DFT results

| Formula | Functional | Result |
|---|---|---|
| Fm-3m Co2MnSi(110) on Cmcm Sr2Ta2O7(010) | r2SCAN+rVV10 | shortest distance across the interface 2.08 angstrom; interfacial dipole 1.23 eV |
| face-centered cubic Rh(111)/orthorhombic InS(010), fit 2 | r2SCAN+rVV10 | shortest distance across the interface 2.27 angstrom; interfacial dipole -0.0853 eV |
| I4/mmm SrGa4(112) on R-3m CaCN2(01-12) | r2SCAN+rVV10 | shortest distance across the interface 2.17 angstrom; interfacial dipole 1.22 eV |
| D019 Ti3Al(0001)/orthorhombic ScAlN2(100) [wurtzite (11-20)] | r2SCAN+rVV10 | shortest distance across the interface 2.21 angstrom; interfacial dipole 0.393 eV |
| Pm-3m FeNi3(110) on Fm-3m MgO(100) | r2SCAN+rVV10 | shortest distance across the interface 2.15 angstrom; interfacial dipole 1.54 eV |
| Fd-3m LaNi2(111) on Fm-3m Al(111) | r2SCAN+rVV10 | shortest distance across the interface 2.43 angstrom |
| orthorhombic Pd3S(001)/cubic AlSb(110) | r2SCAN+rVV10 | shortest distance across the interface 2.45 angstrom |
| hexagonal NiAs(10-10)/rhombohedral Sr2NBr(10-14) | r2SCAN+rVV10 | shortest distance across the interface 1.88 angstrom; interfacial dipole 2.18 eV |
| Pm-3m VTc(100) on C2/m As2Te3(001) | r2SCAN+rVV10 | shortest distance across the interface 2.39 angstrom; interfacial dipole -0.362 eV |
| fcc Cu(111)/hexagonal Si3N4(0001) | r2SCAN+rVV10 | shortest distance across the interface 2.00 angstrom; interfacial dipole -0.36 eV |
| Pm-3n Nb3Sn(111) on I4/mmm Bi2O2Se(101) | r2SCAN+rVV10 | shortest distance across the interface 1.86 angstrom |
| cubic BaNbO3(100)/zircon-type ZrSiO4(110) | r2SCAN+rVV10 | shortest distance across the interface 2.10 angstrom; interfacial dipole -1.54 eV |
| full-Heusler Co2MnAl(100)/cubic SrS(100) | r2SCAN+rVV10 | shortest distance across the interface 2.60 angstrom; interfacial dipole 1.80 eV |
| tetragonal InGaAs2(001) [zincblende (100)]/cubic CuI(100), fit 2 | r2SCAN+rVV10 | minimum film–substrate interatomic distance 2.31 angstrom |
| Fm-3m GeTe(100) on F-43m InP(100), fit 2 | r2SCAN+rVV10 | shortest distance across the interface 2.38 angstrom; interfacial dipole -1.56 eV |
| Fm-3m VN(100) on P4mm BaTiO3(100) | r2SCAN+rVV10 | shortest distance across the interface 2.01 angstrom; interfacial dipole -0.488 eV |
| P6/mmm ThIr5(10-10) on P-1 HfZrO4(101) [baddeleyite (-101)] | r2SCAN+rVV10 | shortest distance across the interface 2.17 angstrom; interfacial dipole -0.16 eV |
| tetragonal MoO2(100)/cubic SrO(100) | r2SCAN+rVV10 | shortest distance across the interface 2.75 angstrom; interfacial dipole 2.38 eV |
| B2 NdCd(100)/tetragonal Ba2CaWO6(110) | r2SCAN+rVV10 | shortest distance across the interface 2.48 angstrom; interfacial dipole 0.617 eV |
| orthorhombic V2MoO8(010)/tetragonal InGaP2(100) [zincblende (110)] | r2SCAN+rVV10 | shortest distance across the interface 1.64 angstrom |
| face-centered cubic Ag(110)/cubic Sc2O3(110) | r2SCAN+rVV10 | shortest distance across the interface 2.40 angstrom; interfacial dipole 1.11 eV |
| antifluorite Rh2P(110)/tetragonal CdZnTe2(100) [zincblende (110)] | r2SCAN+rVV10 | shortest distance across the interface 2.62 angstrom; interfacial dipole 0.378 eV |
| hexagonal Zn(0001)/monoclinic ZrSe3(001) | r2SCAN+rVV10 | shortest distance across the interface 2.69 angstrom; interfacial dipole -0.82 eV |
| tetragonal MnGa(001)/cubic ZnTe(100) | r2SCAN+rVV10 | shortest distance across the interface 2.59 angstrom |
| Fm-3m Pt(111) on P-3m1 La2O2Se(0001), fit 3 | r2SCAN+rVV10 | shortest distance across the interface 2.10 angstrom; interfacial dipole 1.95 eV |
| tetragonal ZnSnAs2(100)/tetragonal AlGaAs2(001) [zincblende (100)], fit 4 | r2SCAN+rVV10 | minimum film–substrate interatomic distance 2.40 angstrom |
| trigonal GeO2(10-11)/orthorhombic Sc2Te3(001) | r2SCAN+rVV10 | shortest distance across the interface 1.89 angstrom |
| CaF2-type NiSi2(110)/cubic La2Hf2O7(110) | r2SCAN+rVV10 | shortest distance across the interface 1.69 angstrom; interfacial dipole 1.88 eV |
| rhombohedral AlF3(0001)/monoclinic Ta2O5(100) | r2SCAN+rVV10 | shortest distance across the interface 1.81 angstrom |
| α-Al(100)/orthorhombic ZnSiN2(010) | r2SCAN+rVV10 | shortest distance across the interface 1.90 angstrom; interfacial dipole 0.192 eV |
| cubic Ca3SnO(110)/SiO2(100) (P41212) | r2SCAN+rVV10 | shortest distance across the interface 2.23 angstrom |
| tetragonal TiAl(001)/cubic GaP(100), fit 2 | r2SCAN+rVV10 | shortest distance across the interface 2.44 angstrom; interfacial dipole -1.54 eV |